Calculated properties

LaAu3Si2 (space group C2/m)
functional: r2SCAN
ΔEf: -0.56 eV/atom

Nb2MoCo (space group Fm-3m)
functional: SevenNet-l3i5 (machine-learned potential)
ΔEf: -0.06 eV/atom

Na2MgS2 (space group Ibam)
functional: r2SCAN
ΔEf: -1.42 eV/atom

Nb6Ni16Si7 (space group Fm-3m)
functional: r2SCAN
ΔEf: -0.62 eV/atom

titanium trisulfide (TiS3) (space group Cmcm)
functional: r2SCAN+rVV10
remark: doubtful: it includes the strain energy of another functional's geometry
ΔEf: -1.23 eV/atom

MgNiAl3 (space group Pnma)
functional: r2SCAN
ΔEf: -0.30 eV/atom

Ba3Mn2S6 (space group I4/mmm)
functional: HSE06
ΔEf: -1.63 eV/atom

B2 TiOs (space group Pm-3m)
functional: r2SCAN-L
ΔEf: -0.77 eV/atom